Computed values

We ran HSE on InGa3PAs3 (Amm2) and found that its theoretical VBM–CBM gap is 0.83 eV.

When Na2Tl3GaBr6 (C2/m) is calculated with r2SCAN+rVV10, the electron effective mass is 0.39 m_e.

When TaCo4Al5 (P4/mmm) is calculated with MACE-MPA-0 (machine-learned potential), the GH is 103.0 GPa, the Young's modulus E in the Hill approximation is 261.3 GPa, the elastic stiffness coefficient c11 is 301.6 GPa, the elastic stiffness coefficient c12 is 132.9 GPa, the elastic stiffness coefficient c13 is 139.5 GPa and the elastic stiffness coefficient c33 is 269.6 GPa.

We ran r²SCAN on barium osmium tungsten oxide (Ba₁₆OsW₇O₄₀) (Cm) (remark: the magnetic order is undecided) and found that its maximum on-site magnetic moment is 0.77 Bohr magnetons, its saturation magnetization is 0.02 T and its E(lowest non-FM order) − E(FM) is 0.0 meV per magnetic atom.

We ran r²SCAN on Hf₆RhAl₂ intermetallic (P6̄2m) and found that its average atomic basin volume of hafnium from Bader analysis is 18.2 Å3, its average atomic basin volume of rhodium from Bader analysis is 24.4 Å3 and its average atomic basin volume of aluminum from Bader analysis is 22.9 Å3.

When AuSbO₃ (C2/m) (T/K = 600) is calculated with r²SCAN, the a-axis lattice thermal conductivity of a single 100 nm grain is 5.0 W/mK, the lattice contribution to the thermal conductivity along b within one grain of size 100 nm is 3.5 W/mK and the lattice thermal conductivity along the c axis within a single 100 nm grain is 4.8 W/mK.

When the (100) surface of barium cobalt fluoride (BaCoF₄) (Cc) (BaCoF₄ termination above BaCoF₄, from the bulk band edges) is calculated with r2SCAN+U, the valence band maximum below the vacuum level is 5.22 eV.

When lanthanum molybdenum oxide (La₃Mo₂O₁₀) (P1) is calculated with r2SCAN+U, the electron effective mass is 6.30 m_e.

We ran r²SCAN on magnesium iridium boride (Mg₂Ir₂B) (Immm) and found that its worst-axis ρ0λ is 21.6 ×10⁻¹⁶ Ω m².

We ran HSE on manganese indium plutonium oxide (MnIn₂PuO₈) (Cmmm) and found that its theoretical direct gap Eg^dir is 1.92 eV.

When yttrium cobalt silicide (YCo₃Si₂) (Imma) is calculated with r²SCAN, the unscreened Drude ħω_p is 2.74 eV, the smallest principal Drude plasma energy ħω_p is 1.90 eV, the lowest bulk plasmon energy is 18.80 eV, the plasmonic quality factor −ε1/ε2 at 633 nm is 0.05, the solar absorptivity of the opaque material is 47 % and the visible light transmittance of a 10 nm film is 31 %.

We ran AK13 on indium yttrium aluminum nitride (InYAl₂N₄) (P3m1) and found that its average high-frequency dielectric constant is 5.255 and its n∞ (orientational average) is 2.292.

We ran r2SCAN+SOC on TiCoCuZn intermetallic (F4̄3m) and found that its m_orb(Co) for M ∥ c is 0.052 Bohr magnetons and its orbital magnetic moment of cobalt with spins along the a axis is 0.053 Bohr magnetons.

When W₀.₂₅Mo₀.₇₅Te₂/HfSe₂ bilayer is calculated with r2SCAN+rVV10 with HSE06 band edges, the conduction band offset (W0.25Mo0.75Te2 relative to HfSe2) is 0.992 eV.

We ran r2SCAN+U on YCoTeO6 (P-31c) and found that its Pugh's ratio B/G is 2.02, its longitudinal acoustic velocity is 6.99 km/s, its transverse acoustic velocity is 3.82 km/s, its Debye-averaged speed of sound is 4.26 km/s, its Debye temperature is 556 K and its κ_min is 1.6 W/mK.

We ran GGA-PBEsol on osmium phosphide (OsP) (Pnma) and found that its average volume per atom is 13.9 Å³/atom.

When rubidium sodium platinum fluoride (RbNaPtF₆) (P312) is calculated with r²SCAN, the ab-plane hole mass is 24 m_e and the effective hole mass along the crystallographic c axis is 44 m_e.

When yttrium molybdenum silicide (Y₂Mo₃Si₄) (P2₁/c) is calculated with r²SCAN, the worst-axis ρ0λ is 61.6 ×10⁻¹⁶ Ω m².

We ran r2SCAN+U on sodium cerium scandium chloride (Na₂CeScCl₈) (P2/m) and found that its ΔE_hull is 45 meV atom⁻¹ and its crystal density is 2.60 g/cc.

We ran r2SCAN+rVV10 on Sc₂OCl₂ (C2/m) and found that its effective mass of electrons at an angle of 10° to the crystallographic c axis is 3.8 m_e, its me* along b is 7.0 m_e and its effective mass of electrons at an angle of 10° to the normal of the (100) plane is 12 m_e.

We ran r²SCAN on V₂NiRh₃ intermetallic (Cmmm) and found that its worst-axis ρ0λ is 13.5 ×10⁻¹⁶ Ω m² and its transport spin polarization is 5 %.

When magnesium aluminum lead oxide (MgAl₂PbO₆) (P3̄m1) is calculated with rev-vdW-DF2, the average volume per atom is 11.6 Å³/atom.

When barium silver fluoride (BaAgF₅) (P1̄) is calculated with r2SCAN shifted to the HSE06 gap, the lowest photon energy with direct absorption coefficient α_dir ≥ 1 μm⁻¹ is 3.06 eV, the theoretical absorption onset energy minus bandgap is 0.08 eV, the lowest photon energy with direct absorption coefficient α_dir ≥ 10 μm⁻¹ is 3.83 eV, the direct optical absorption coefficient α at λ = 589 nm is 0.00 per μm and the maximum theoretical PV efficiency for a 0.5-micrometer-thick absorber (direct absorption only) is 3.7 %.

We ran HSE on Zr₂FeIr₂CoGa₂ (P4̄m2) (remark: without LO-TO splitting) and found that its top zone-centre optical mode is 276 cm-1.

We ran r2SCAN+rVV10 on Ca₃AsCl₃ (Pm3̄m) (T/K = 600) and found that its lattice thermal conductivity (kL) is 1.9 W/mK, its isotope-pure lattice thermal conductivity (LTC) is 1.9 W/mK, its lattice thermal conductivity κL for 100 nm grains is 1.5 W/mK, its thermal diffusivity α (lattice only) is 1.3 mm²/s, its CV is 1.53 MJ/(m³ K) and its heat-capacity-weighted anharmonic linewidth (% of frequency) is 7.9.

When aluminum boride (Al₃B) (R3̄m) (spin-orbit: if heavy) is calculated with anisotropic Eliashberg theory in r2SCAN, the anisotropic Eliashberg Tc with the r2SCAN functional (incl. SOC correction, if any) is 0.6 K.

We ran HSE06+SOC on p-type transport in calcium magnesium fluoride (Ca₄MgF₁₀) (I4/m) and found that its 600 K Seebeck coefficient when doped to 1e+18 carriers per cubic centimeter is 821 μV K⁻¹, its 600 K Seebeck coefficient when doped to 1e+19 carriers per cubic centimeter is 622 μV K⁻¹, its 600 K Seebeck coefficient when doped to 1e+20 carriers per cubic centimeter is 424 μV K⁻¹ and its 600 K Seebeck coefficient when doped to 1e+21 carriers per cubic centimeter is 230 μV K⁻¹.

When Y₄CoRh₃ intermetallic (P4/mmm) is calculated with r²SCAN, the imaginary part of the interband dielectric function at 3 eV is 11 and the imaginary part of the interband dielectric function at 5 eV is 8.9.

We ran r²SCAN on Y₃Mg₂Pd₃In intermetallic (Amm2) and found that its formation energy from the elements is -0.76 eV atom⁻¹.

We ran PET-OMat-S (machine-learned potential) on CsNaGe₂H₆ (Pm) and found that its lowest optical phonon frequency at Γ (imaginary shown as negative) is -72.43 cm-1.

When the (111) surface of YMg₈Cu₄ intermetallic (I4/mmm) is calculated with r²SCAN, the E_surf is 1.01 J m-2.

We ran r2SCAN+rVV10 on the (312) surface of Ba4AgHgGeAs (P4/mmm) and found that its workfunction is 2.43 eV.